Calculated properties

We ran r²SCAN+rVV10 on Ca₄Se₃S (#123) (evaluated at temperature T = 600 K) and found that its κ_L along a is 6.7 W m-1 K-1, its κ_lat (b axis) is 6.7 W m-1 K-1 and its lattice thermal conductivity along the c axis is 4.9 W m-1 K-1.
When Rb₄ZnSb₂ (#166) (evaluated at temperature T = 300 K) is calculated with r²SCAN+rVV10, the κ_L along a is 0.84 W m-1 K-1, the κ_lat (b axis) is 0.84 W m-1 K-1 and the lattice thermal conductivity along the c axis is 0.66 W m-1 K-1.
We ran DFT (r2SCAN) on Mg3CdO4 (Cmmm) (at 600 K) and found that its κ_L along a is 4.2 W m-1 K-1, its κ_lat (b axis) is 3.7 W m-1 K-1 and its lattice thermal conductivity along the c axis is 5.2 W m-1 K-1.
We ran r²SCAN+rVV10 on IrS₄ (#14) (evaluated at temperature T = 300 K) (remark: metallic, and in good metals electrons carry most of the heat; the lattice part leaves out scattering by electrons, so may be too high) and found that its κ_lat is 14 W m-1 K-1, its k_L (no isotope scattering) is 14 W m-1 K-1, its lattice thermal conductivity at a grain size of 100 nm is 6.4 W m-1 K-1, its lattice component of thermal diffusivity is 7.1 mm²/s, its isochoric volumetric heat capacity is 1.93 MJ/(m³ K) and its heat-capacity-weighted anharmonic phonon linewidth as a percentage of frequency is 1.2.
When SrLaAgSe3 (Pnma) (at 300 K) is calculated with r²SCAN+rVV10, the κ_lat is 1.2 W m-1 K-1, the k_L (no isotope scattering) is 1.3 W m-1 K-1, the lattice thermal conductivity at a grain size of 100 nm is 0.95 W m-1 K-1, the lattice component of thermal diffusivity is 0.84 mm²/s, the isochoric volumetric heat capacity is 1.47 MJ/(m³ K) and the heat-capacity-weighted anharmonic phonon linewidth as a percentage of frequency is 2.4.
We ran r²SCAN+U on CdV₂(P₂O₇)₂ (#2) (evaluated at temperature T = 600 K) and found that its κ_L along a is 1.7 W m-1 K-1, its κ_lat (b axis) is 1.7 W m-1 K-1 and its lattice thermal conductivity along the c axis is 1.4 W m-1 K-1.
We ran DFT (r2SCAN) on YInO3 (P63cm) (at 600 K) and found that its κ_L along a is 5.8 W m-1 K-1, its κ_lat (b axis) is 5.8 W m-1 K-1 and its lattice thermal conductivity along the c axis is 6.4 W m-1 K-1.
When copper(II) hexafluoroantimonate (#2) (evaluated at temperature T = 300 K) is calculated with r²SCAN+rVV10, the κ_lat (b axis) is 2.1 W m-1 K-1.